DFT results

r2SCAN gives NiZr₂Si (space group #11) an Eliashberg coupling constant λ of 0.53, a percentage of the electron-phonon coupling constant λ from the three lowest branches of 24 %, a superconducting transition temperature of 1.9 K, a superconducting Tc from anisotropic theory of 1.8 K, a critical temperature Tc estimated with McMillan's equation of 2.1 K and an Allen-Dynes superconducting critical temperature of 2.1 K.
r2SCAN with HSE06's shift predicts that Ge₃₇Te₈Se₅₅ glass (remark: a learned potential made the glass; this method failed a lab check: Tauc gap, between like materials) has a computed Tauc gap energy ET of 1.060 eV.
MS-PBEl predicts that Sn₄CuAu₂ (space group #166) has a near-Fermi-level density of states (DOS, window half-width ≈ 0.2 eV) of 0.398 states/eV per atom.
r2SCAN predicts that WYN₂ (space group #62) has an electronic DOS at the Fermi energy of 0.057 per eV per atom.
r2SCAN gives Ni₄YCa (space group #216) an average volume per atom of 15.0 Å^3/atom.
r2SCAN with the coupling to phonons gives Ga₃Zr₂ (space group #43) a Sommerfeld coefficient γ (r2SCAN, SOC-corrected where applicable) of 7.09 mJ/(mol K²).
r2SCAN predicts that InPtPdLa (space group #164) has a platinum 5d occupation number per atom of 9.0, a barycentre of the filled part of the Pt 5d band referenced to the Fermi energy of -3.21 eV, an indium 5s occupation number per atom of 1.2, a barycentre of the filled part of the In 5s band referenced to the Fermi energy of -6.06 eV, an indium 5p occupation number per atom of 2.0 and a barycentre of the filled part of the In 5p band referenced to the Fermi energy of -2.96 eV.
r2SCAN+rVV10 gives VSb₃Se₈ (space group #166) an average volume per atom of 25.7 Å^3/atom.